BaYb₂I₆ (P3̄1m); r²SCAN+rVV10; ΔE_hull 58 meV per atom; cohesion energy 3.52 eV atom⁻¹; ρ_calc 5.17 g/cm3; DFT+SOC formation energy -1.758 eV atom⁻¹
Sr₂Ni(PO₄)₂(010) surface (P2₁/c), terminated by Sr over O; r²SCAN+U; Sr surface-atom displacement along the outward normal, referenced to the slab center -0.34 Å
KAuH (C2/m); r2SCAN; m_h* (33° from c) 0.35 m₀; hole mass m_h at 13 degrees from [101] 3.5 m₀; hole effective mass along [010] 4.9 m₀
TaNi₂Cu (Pmmn); r2SCAN; principal EFG component V_zz at the Ta site -4.72 ×10²¹ V/m²; Ta quadrupolar asymmetry parameter η_Q 0.51; modulus of the tantalum nuclear quadrupole coupling e²Qq/h 362 MHz; highest Ta NQR frequency 75.5 MHz; principal EFG component V_zz at the Ni site 2.43 ×10²¹ V/m²; Ni quadrupolar asymmetry parameter η_Q 0.94
Li₆CrCl₈ (I4/mmm); r²SCAN+U; ΔE_hull 8 meV per atom; ρ_calc 2.30 g/cm3
ordered PtSe₀.₇₅S₁.₂₅ (P3m1); r²SCAN+D3(BJ); atomic volume 19.5 Å^3/atom
Ba₄Pd₃ (I4̄3d); r2SCAN; principal EFG component V_zz at the Ba site -3.45 ×10²¹ V/m²; Ba quadrupolar asymmetry parameter η_Q 0.00; modulus of the barium nuclear quadrupole coupling e²Qq/h 19.7 MHz; highest Ba NQR frequency 9.83 MHz; principal EFG component V_zz at the Pd site -4.77 ×10²¹ V/m²; Pd quadrupolar asymmetry parameter η_Q 0.00
Hf₃Ru₂Zn (P4/mmm); r2SCAN (remark: metallic, and in good metals electrons carry most of the heat); ratio of bulk modulus to shear modulus 1.90; v_l 4.78 km/s; S-wave velocity V_S 2.66 km/s; v_m 2.96 km/s; θ_Debye 342 K; minimum phonon thermal conductivity 0.85 W/mK
Ti₃MoC₃N(112̄0) surface (R3m), 4.5 Å slab; r²SCAN+SOC (remark: doubtful: it includes the strain energy of another functional's geometry); surface energy 3.39 J/m2
Hf₂Ni₃Si₄ (P3̄m1); WC; D(E) averaged from about 0.2 eV below to about 0.2 eV above E_F 0.352 states/eV per atom
MnAl2I6Cl2 (C2/m); r²SCAN+U+rVV10; Mn 3d orbital occupancy per atom 5.2; manganese 3d band centre (filled states only, valence band top at zero) -3.88 eV; Al 3p orbital occupancy per atom 1.7; I 5p orbital occupancy per atom 5.3; iodine 5p band centre (filled states only, valence band top at zero) -1.56 eV; Cl 3p orbital occupancy per atom 5.5
BaRu2Ge2 (Fddd); r2SCAN; λ 0.20; percentage of the electron-phonon coupling constant λ from the three lowest branches 21 %; superconducting T_c 0.00 K; T_c^aniso 0.00 K; γ (with electron-phonon mass enhancement) 4.7 mJ/(K² mol of formula units); N_↑(E_F) + N_↓(E_F) 0.33 per eV per atom